Computed values

r²SCAN run on CaYGa (space group Pnma) finished: 400–700 nm absorption cross section per volume of a sphere in water in the small-particle limit = 18 μm²/μm³, 700–1350 nm absorption cross section per volume of a sphere in water in the small-particle limit = 3.8 μm²/μm³
r2SCAN+rVV10 run on Ba2PtGe (space group R3m, #160) finished: 400–700 nm absorption cross section per volume of a sphere in water in the small-particle limit = 35 μm²/μm³, 700–1350 nm absorption cross section per volume of a sphere in water in the small-particle limit = 6.2 μm²/μm³
r²SCAN run on Ca2AgIn3 (space group Pmm2, #25) finished: 400–700 nm absorption cross section per volume of a sphere in water in the small-particle limit = 22 μm²/μm³, 700–1350 nm absorption cross section per volume of a sphere in water in the small-particle limit = 3.4 μm²/μm³
r²SCAN run on Ca5Mg2Ni2 (space group Cmce) finished: 400–700 nm absorption cross section per volume of a sphere in water in the small-particle limit = 31 μm²/μm³, 700–1350 nm absorption cross section per volume of a sphere in water in the small-particle limit = 6.2 μm²/μm³
r2SCAN+rVV10 run on PdBiSb (space group P21/m, #11) finished: 400–700 nm absorption cross section per volume of a sphere in water in the small-particle limit = 14 μm²/μm³, 700–1350 nm absorption cross section per volume of a sphere in water in the small-particle limit = 4.2 μm²/μm³
r²SCAN run on ScPd4Ag (space group C2/m, #12) finished: 400–700 nm absorption cross section per volume of a sphere in water in the small-particle limit = 14 μm²/μm³, 700–1350 nm absorption cross section per volume of a sphere in water in the small-particle limit = 5.3 μm²/μm³
r²SCAN run on La2AgGa4Al3 (space group P-4m2) finished: 400–700 nm absorption cross section per volume of a sphere in water in the small-particle limit = 12 μm²/μm³, 700–1350 nm absorption cross section per volume of a sphere in water in the small-particle limit = 4.1 μm²/μm³
r²SCAN run on Lu2Ir3Si5 (space group Ibam, #72) finished: 400–700 nm absorption cross section per volume of a sphere in water in the small-particle limit = 14 μm²/μm³, 700–1350 nm absorption cross section per volume of a sphere in water in the small-particle limit = 7.0 μm²/μm³
r²SCAN run on Ba4AgIn (space group P4/mmm, #123) finished: 400–700 nm absorption cross section per volume of a sphere in water in the small-particle limit = 36 μm²/μm³, 700–1350 nm absorption cross section per volume of a sphere in water in the small-particle limit = 8.8 μm²/μm³
r²SCAN run on Sr2Pt3Al5 (space group Ibam) finished: 400–700 nm absorption cross section per volume of a sphere in water in the small-particle limit = 25 μm²/μm³, 700–1350 nm absorption cross section per volume of a sphere in water in the small-particle limit = 5.4 μm²/μm³
r²SCAN run on Pd3Au2Sb2 (space group C2/m, #12) finished: 400–700 nm absorption cross section per volume of a sphere in water in the small-particle limit = 16 μm²/μm³, 700–1350 nm absorption cross section per volume of a sphere in water in the small-particle limit = 4.6 μm²/μm³
r2SCAN+rVV10 run on C18H12AuS12 (space group P-1, #2) finished: 400–700 nm absorption cross section per volume of a sphere in water in the small-particle limit = 3.0 μm²/μm³, 700–1350 nm absorption cross section per volume of a sphere in water in the small-particle limit = 3.2 μm²/μm³
r²SCAN run on Ta2NbMo2 (space group C2/m, #12) finished: 400–700 nm absorption cross section per volume of a sphere in water in the small-particle limit = 11 μm²/μm³, 700–1350 nm absorption cross section per volume of a sphere in water in the small-particle limit = 4.0 μm²/μm³
r²SCAN run on Mg4Pd4Pt5 (space group I4/m, #87) finished: 400–700 nm absorption cross section per volume of a sphere in water in the small-particle limit = 17 μm²/μm³, 700–1350 nm absorption cross section per volume of a sphere in water in the small-particle limit = 3.8 μm²/μm³
r²SCAN run on Li2AgGe (space group R-3m, #166) finished: 400–700 nm absorption cross section per volume of a sphere in water in the small-particle limit = 25 μm²/μm³, 700–1350 nm absorption cross section per volume of a sphere in water in the small-particle limit = 5.5 μm²/μm³
r²SCAN run on Ca2AuGa3Al4 (space group P-4m2, #115) finished: 400–700 nm absorption cross section per volume of a sphere in water in the small-particle limit = 9.5 μm²/μm³, 700–1350 nm absorption cross section per volume of a sphere in water in the small-particle limit = 5.7 μm²/μm³
r²SCAN run on Ga5Sn4 (space group I4/mmm, #139) finished: 400–700 nm absorption cross section per volume of a sphere in water in the small-particle limit = 3.4 μm²/μm³, 700–1350 nm absorption cross section per volume of a sphere in water in the small-particle limit = 1.1 μm²/μm³
r²SCAN run on Ti4Nb2In2C (space group I4/mmm, #139) finished: 400–700 nm absorption cross section per volume of a sphere in water in the small-particle limit = 12 μm²/μm³, 700–1350 nm absorption cross section per volume of a sphere in water in the small-particle limit = 4.2 μm²/μm³
r²SCAN run on YAl (space group Cmcm, #63) finished: 400–700 nm absorption cross section per volume of a sphere in water in the small-particle limit = 19 μm²/μm³, 700–1350 nm absorption cross section per volume of a sphere in water in the small-particle limit = 4.5 μm²/μm³
r²SCAN run on Ba2AgGa4Si3 (space group P-4m2) finished: 400–700 nm absorption cross section per volume of a sphere in water in the small-particle limit = 13 μm²/μm³, 700–1350 nm absorption cross section per volume of a sphere in water in the small-particle limit = 4.7 μm²/μm³
r²SCAN run on YCuSi2 (space group P21/m) finished: 400–700 nm absorption cross section per volume of a sphere in water in the small-particle limit = 13 μm²/μm³, 700–1350 nm absorption cross section per volume of a sphere in water in the small-particle limit = 4.3 μm²/μm³
r²SCAN run on Au6Zn2In (space group C2/m, #12) finished: 400–700 nm absorption cross section per volume of a sphere in water in the small-particle limit = 17 μm²/μm³, 700–1350 nm absorption cross section per volume of a sphere in water in the small-particle limit = 2.7 μm²/μm³
r²SCAN run on Sc4PdZn2Al (space group R-3m, #166) finished: 400–700 nm absorption cross section per volume of a sphere in water in the small-particle limit = 19 μm²/μm³, 700–1350 nm absorption cross section per volume of a sphere in water in the small-particle limit = 7.5 μm²/μm³
r²SCAN run on CaNiCu11 (space group C2/m, #12) finished: 400–700 nm absorption cross section per volume of a sphere in water in the small-particle limit = 21 μm²/μm³, 700–1350 nm absorption cross section per volume of a sphere in water in the small-particle limit = 3.6 μm²/μm³
r²SCAN run on Ca3Ni3Ge (space group Cmcm) finished: 400–700 nm absorption cross section per volume of a sphere in water in the small-particle limit = 24 μm²/μm³, 700–1350 nm absorption cross section per volume of a sphere in water in the small-particle limit = 6.2 μm²/μm³
r²SCAN run on LaMg2Si2 (space group I4/mmm) finished: 400–700 nm absorption cross section per volume of a sphere in water in the small-particle limit = 15 μm²/μm³, 700–1350 nm absorption cross section per volume of a sphere in water in the small-particle limit = 5.9 μm²/μm³
r²SCAN run on Y5Au2Si2 (space group Cmce) finished: 400–700 nm absorption cross section per volume of a sphere in water in the small-particle limit = 21 μm²/μm³, 700–1350 nm absorption cross section per volume of a sphere in water in the small-particle limit = 7.1 μm²/μm³
r²SCAN run on Ta2Pd9Ag (space group P4/mmm, #123) finished: 400–700 nm absorption cross section per volume of a sphere in water in the small-particle limit = 8.8 μm²/μm³, 700–1350 nm absorption cross section per volume of a sphere in water in the small-particle limit = 2.3 μm²/μm³
r²SCAN run on Sr2Zn3GaSn4 (space group P-4m2, #115) finished: 400–700 nm absorption cross section per volume of a sphere in water in the small-particle limit = 11 μm²/μm³, 700–1350 nm absorption cross section per volume of a sphere in water in the small-particle limit = 4.9 μm²/μm³
r²SCAN run on Pd7Ag (space group Fm-3m, #225) finished: 400–700 nm absorption cross section per volume of a sphere in water in the small-particle limit = 17 μm²/μm³, 700–1350 nm absorption cross section per volume of a sphere in water in the small-particle limit = 3.3 μm²/μm³
r²SCAN run on Ba2InZrO6 (space group P4/mmm, #123) finished: 400–700 nm absorption cross section per volume of a sphere in water in the small-particle limit = 1.0 μm²/μm³, 700–1350 nm absorption cross section per volume of a sphere in water in the small-particle limit = 22 μm²/μm³
r²SCAN run on Ta2W3Mo2 (space group R-3m, #166) finished: 400–700 nm absorption cross section per volume of a sphere in water in the small-particle limit = 11 μm²/μm³, 700–1350 nm absorption cross section per volume of a sphere in water in the small-particle limit = 4.0 μm²/μm³